Computed values

compound & space group & case & functional & remark & result & expt. \\
\hline
Mo2PtCu & Pmm2 & - & HSE06 & - & lowest zone-center optical phonon frequency (negative if imaginary) 80.49 1/cm & - \\
C28H28Cl6Fe2N4O2S2 & P-1 & - & r2SCAN+rVV10 & - & average Cl Bader charge -0.20 e & - \\
La2ZnMnO6 & P21/c & - & r2SCAN+U shifted to the HSE06 gap & - & E_onset (direct absorption, α = 1/μm) 3.59 eV; theoretical absorption edge offset above E_g 0.12 eV; E_onset (direct absorption, α = 10/μm) 3.88 eV; linear absorption coefficient (direct transitions, 589 nm) 0.00 per μm; ideal solar cell efficiency η (thickness L = 0.5 μm, direct absorption) 0.9 % & - \\
cobalt monophosphide (CoP) & Pnma & - & r2SCAN & - & bulk modulus B 200 GPa & - \\
Sr8PtAu2 & C2/m & - & r2SCAN & - & average Sr Bader charge 0.97 e; average Pt Bader charge -2.77 e; average Au Bader charge -2.48 e & - \\
TlHgSbCl6 & P-31c & - & r2SCAN+rVV10 & - & normalized first moment of the occupied Sb 5s projected density of states about the VBM -7.35 eV; Sb 5p orbital occupancy per atom 1.9; Cl 3p orbital occupancy per atom 5.5; normalized first moment of the occupied Cl 3p projected density of states about the VBM -2.63 eV & - \\
LiLa3SnTe3 & P21/m & - & r2SCAN & - & formation energy -1.5 eV per atom & - \\
Nb5Cr4Mn & P4/mmm & - & r2SCAN + spin-orbit coupling & - & MAE/V 0.11 MJ/m³; E_MCA 0.026 meV per magnetic atom; magnetic anisotropy field H_K 1.2 T; magnetic hardness parameter κ 1.63; theoretical (BH)_max 11 kJ/m³; spin magnetization μ₀M 0.23 T & - \\
Fm-3m Ni(100) on Fm-3m ZrN(100) & - & - & r2SCAN+rVV10 & - & work of separation W_sep 3.09 J/m²; minimum distance across the interface d_min 2.08 Å; ΔΦ (Ni relative to ZrN) 2.99 eV & - \\
MgSnTeO6 & P321 & at a temperature of 600 K & r2SCAN & - & frequency at 50% cumulative lattice thermal conductivity 62 1/cm; frequency at 90% cumulative lattice thermal conductivity 131 1/cm & - \\
Ba2Ga2TaNbO10 & P-1 & - & vdW-DF-cx & doubtful: it includes the strain energy of another functional's geometry & mixing enthalpy with respect to C2/c BaGaTaO5 and C2/c BaGaNbO5 -2.506 meV/atom & - \\
Ca2IrPd3Si4 & P-4m2 & - & r2SCAN & metallic, and in good metals electrons carry most of the heat & ratio of bulk modulus to shear modulus 2.42; longitudinal speed of sound 5.31 km s⁻¹; v_t 2.74 km s⁻¹; mean sound speed 3.07 km s⁻¹; θ_Debye 355 K; theoretical minimum κ_L 0.90 W/m·K & - \\
Pb(AsF6)2 & P-4m2 & - & r2SCAN+rVV10 shifted to the HSE06 gap & - & E_onset (direct absorption, α = 1/μm) 7.92 eV; theoretical absorption edge offset above E_g 0.60 eV; E_onset (direct absorption, α = 10/μm) 7.97 eV; linear absorption coefficient (direct transitions, 589 nm) 0.00 per μm; ideal solar cell efficiency η (thickness L = 0.5 μm, direct absorption) 0.0 % & - \\
KNa2YCl6 & R3 & -1.5% isotropic strain within the (0001) plane & HSE06 & - & theoretical direct band gap 6.885 eV; energy relative to the unstrained structure 1.597 meV/atom; average in-plane normal stress (+ tensile, − compressive) -0.487 GPa & - \\
ScPd5Ag2 & I4/mmm & - & r2SCAN & - & resistivity–mean free path product along the worst axis 21.9 ×10⁻¹⁶ Ω m² & - \\
MgPtZn2 & I4/mmm & - & r2SCAN & - & high-energy cut-off of the phonon spectrum 38 meV & - \\
TaNb2Ge2 (100) surface & P4/mbm & slab thickness = 6.8 Å & HSE06 & - & electronic DOS in a window of about ±0.2 eV centered on the Fermi energy 0.638 states/eV per atom & - \\
CaMn2Ge2 & I4/mmm & - & r2SCAN & - & V_zz at the Ca nucleus -0.58 ×10²¹ V/m²; quadrupole asymmetry parameter for calcium 0.00; Ca quadrupolar coupling constant C_Q (absolute value) 0.573 MHz; highest zero-field quadrupole resonance frequency of the Ca nuclei 0.123 MHz; V_zz at the Mn nucleus 0.86 ×10²¹ V/m²; quadrupole asymmetry parameter for manganese 0.00 & - \\
bismuth copper oxyselenide (BiCuOSe) & P4/nmm & - & r2SCAN+D3 & - & theoretical VBM–CBM gap 0.6 eV & band gap = 0.8 eV (ZrSiCuAs type, indirect) \\
HfNb2Cr8Al & R3m & - & r2SCAN & - & density of states at the Fermi energy 0.60 per eV per atom & - \\
Sc2CuGa & Fm-3m & - & r2SCAN & - & Ga 4p orbital occupancy per atom 2.9; E_F-referenced center of mass of the occupied Ga 4p partial DOS -2.24 eV & - \\
Mn4GeAs3 & Pmm2 & - & r2SCAN & - & cell volume per atom 17 Å^3/atom & - \\
Sc2SnAs & Cmcm & Sn-119 Moessbauer spectrometry & r2SCAN & - & δ_IS (Sn, rel. to CaSnO3 or SnO2) 1.93 mm/s; Sn Mössbauer ΔE_Q 1.40 mm/s; V_zz at the Sn nucleus 14.7 ×10²¹ V/m²; quadrupole asymmetry parameter for tin 0.97 & - \\
CdAs2 & I4122 & - & r2SCAN & - & modulus of elasticity in shear 22 GPa; elastic modulus (E) 56 GPa & - \\